Simulation summary

GaZnLa in P63mc was studied in r²SCAN, where its E_hull equals 0.0 meV per atom, its cohesion energy equals 3.37 eV per atom, its density of states at the Fermi level equals 0.09 per eV per atom, its unrenormalised electronic heat capacity coefficient equals 0.63 mJ/(mol K²) and its density equals 6.55 g/cm^3.
IrCo2Ni2 in P4/n was studied in PBEsol+DMFT, where its electronic heat capacity coefficient equals 39.945 mJ/(mol K²).
GeO2 in Fddd was studied in r²SCAN, where its average linear CTE at 300 K equals 4.187 10⁻⁶/K, its Grüneisen parameter at 300 K equals 0.913, its C_p at 300 K equals 51.48 J/(mol K) and its entropy at 298.15 K equals 42.66 J/(mol K). Experiment gives GeO2 (amorphous) a linear thermal expansion coefficient of 7.1 10⁻⁶/K. Experiment gives GeO2 (phase not stated) a heat capacity of 52.1 J/(mol K) (298 K) and a standard entropy of 13.21 cal/(mol K) (298 K). Experiment gives GeO2 (rutile, P42/mnm) a Grüneisen parameter of 1.166 (293 K, thermal, from Hill average bulk modulus, ultrasonic pulse).
pilsenite (Bi4Te3) was studied in r2SCAN+rVV10, quasi-harmonic to first order, at constant pressure, with the electrons' part, if any, where its heat capacity at constant pressure at 300 K (r2SCAN) equals 175.0 J/(mol K).
TiIr2Ni in I-4m2 was studied in PBEsol+DMFT, where its electronic heat capacity coefficient equals 11.460 mJ/(mol K²).
ZnAu4Mg2La in R-3m was studied in r²SCAN, where its E_hull equals 72 meV per atom, its cohesion energy equals 3.42 eV per atom, its density of states at the Fermi level equals 0.47 per eV per atom, its unrenormalised electronic heat capacity coefficient equals 8.96 mJ/(mol K²), its density equals 10.73 g/cm^3 and its energy of formation including the spin-orbit interaction equals -0.621 eV per atom.
ZrSbSe in Immm was studied in r²SCAN, where its E_hull equals 31 meV per atom, its cohesion energy equals 4.66 eV per atom, its density of states at the Fermi level equals 0.17 per eV per atom, its unrenormalised electronic heat capacity coefficient equals 1.23 mJ/(mol K²), its density equals 6.85 g/cm^3 and its energy of formation including the spin-orbit interaction equals -1.078 eV per atom.
Within r2SCAN+rVV10, Sc2CaTe4 in P2/m is found to have a vibrational entropy at 50 K of 39.9 J/(mol K), a vibrational entropy at 100 K of 109.9 J/(mol K), a vibrational entropy at 200 K of 211.4 J/(mol K), a vibrational entropy at 298 K of 277.2 J/(mol K), a vibrational entropy at 600 K of 396.9 J/(mol K) and a vibrational entropy at 1000 K of 485.1 J/(mol K).
GaAgRb2F6 in Fm-3m was studied in r²SCAN, where its isochoric molar heat capacity at 50 K equals 88 J/(mol K), its isochoric molar heat capacity at 100 K equals 146 J/(mol K), its isochoric molar heat capacity at 200 K equals 202 J/(mol K), its isochoric molar heat capacity at 298 K equals 224 J/(mol K), its isochoric molar heat capacity at 600 K equals 242 J/(mol K) and its isochoric molar heat capacity at 1000 K equals 247 J/(mol K).
GaReMoC in P-3m1 was studied in PBEsol+DMFT, where its electronic heat capacity coefficient equals 8.980 mJ/(mol K²).
Y2ScCu2 in P4/mbm was studied in r²SCAN, where its E_hull equals 69 meV per atom, its cohesion energy equals 4.15 eV per atom, its density of states at the Fermi level equals 0.97 per eV per atom, its unrenormalised electronic heat capacity coefficient equals 11.45 mJ/(mol K²) and its density equals 5.23 g/cm^3.
Within PBEsol+DMFT, zinc blende cobalt mononitride (CoN) (-2% (110) biaxial strain) is found to have an electronic heat capacity coefficient of 4.980 mJ/(mol K²).